Computed values

formula	space group	functional	remark	result
VSiSe3	R-3	r2SCAN+rVV10	-	unit-cell volume (hexagonal axes, 30 atoms) 664.2 Å³
Fe6Co2PtNi3	Pm	PBE	-	unit-cell volume 141.5 Å³; number of formula units Z 1
BaSrCaS3	C2/m	mBEEF	-	unit cell volume (Z = 4) 680.0 Å³; volume per atom 28.34 Å³
MgZn2Se2Te	Imm2	r²SCAN	-	unit-cell volume 310.6 Å³; number of atoms in the cell 12; volume per atom 25.89 Å³
LiLuTe2	P-3m1	PBEsol	-	volume of the conventional unit cell 105.6 Å³; number of formula units Z 1; volume per atom 26.39 Å³
TiTa3C4	Pmmm	optB88-vdW	-	volume of the conventional unit cell 87.11 Å³; number of atoms in the cell 8
YbHf2Ir3	P4/mmm	r²SCAN	-	unit cell volume (6 atoms) 109.1 Å³; volume per atom 18.18 Å³
Li4Ta2O7	I4/mmm	r²SCAN	-	volume of the conventional unit cell 269.4 Å³; number of atoms in the cell 26
MgMn2Au9	P4/mmm	r²SCAN	-	volume of the conventional unit cell 206.3 Å³; number of atoms in the cell 12
Nb2H	C222	HSE06	-	unit cell volume (6 atoms) 77.26 Å³; volume per atom 12.88 Å³
Ta3Au2	I4/mmm	EAM (force field)	doubtful: it relaxed to a cell whose proportions differ from the given one's by over 8%	unit cell volume (Z = 2) 182.5 Å³
CaFeO2	C2/m	r2SCAN+rVV10	-	unit cell volume (Z = 2) 93.72 Å³
TaRu2	P-6m2	PBEsol	-	unit cell volume 88.57 Å³; number of atoms in the cell 6
EuAu2Ge2	I4/mmm	r²SCAN	-	unit-cell volume 208.3 Å³; number of atoms in the cell 10; volume per atom 20.83 Å³
altaite (PbTe)	-	r²SCAN	-	unit-cell volume 279.2 Å³; number of formula units Z 4
Cu4Mn5F18	C2	r²SCAN	-	volume of the conventional unit cell 653.4 Å³; number of formula units Z 2
Cs2Li2SiO4	P-1	r²SCAN	-	unit cell volume (18 atoms) 287.3 Å³; volume per atom 15.96 Å³
VPd4Au3	Fmmm	PET-OMat-S (machine-learned potential)	-	unit cell volume 512.2 Å³; number of formula units Z 4
ScPtCuIn	F-43m	BEEF-vdW	-	cell volume (Z = 4) 282.6 Å³; volume per atom 17.66 Å³
Ba2V2Te2O11	P2_1/m	rVV10	-	cell volume V (Z = 2) 560.0 Å³; volume per atom 16.47 Å³
Mg3GaN3	R3m	HSE06	-	conventional cell volume (hexagonal axes, 21 atoms) 253.5 Å³
VCrGaC	P63mc	PBEsol	-	unit-cell volume (Z = 2) 89.21 Å³; volume per atom 11.15 Å³
cubic GaAs	-	r²SCAN	-	volume of the unit cell 182.1 Å³; number of formula units Z 4
GaScO3	R-3c	r²SCAN	-	cell volume (hexagonal axes) 347.8 Å³; number of atoms in the cell 30
AlTiTaO6	Pnc2	r²SCAN	-	conventional cell volume (36 atoms) 365.0 Å³
Zn3Bi	P-1	r2SCAN+rVV10	-	unit cell volume (48 atoms) 954.7 Å³
HfGaAl2	P4/mmm	r²SCAN	-	cell volume 66.60 Å³; number of formula units Z 1
NaNbO(P2O7)	P21/c	r²SCAN	-	cell volume (Z = 4) 697.0 Å³
Ta2SiGe	Pmmm	r²SCAN	-	cell volume V 64.68 Å³; number of formula units Z 1
Pt5CuP	P4/mmm	SevenNet-l3i5 (machine-learned potential)	-	unit cell volume 106.8 Å³; number of atoms in the cell 7
InSn	Pmmn	r2SCAN+SOC	doubtful: it relaxed to a cell whose proportions differ from the given one's by over 8%	unit cell volume (4 atoms) 107.6 Å³; volume per atom 26.91 Å³
SnGe	Fm-3m	r2SCAN+rVV10	-	unit-cell volume 187.3 Å³; number of formula units Z 4